Simulation summary

1. tetragonal Mn2AlZn (P4/mmm): OFR2 (remark: other calculations of this phase find no net moment) total magnetic moment per formula unit 4.75 Bohr magnetons
2. monoclinic Rb2K2Bi2Si2O7(CO3)2 (C2): r2SCAN total magnetic moment 0.00 μB/formula unit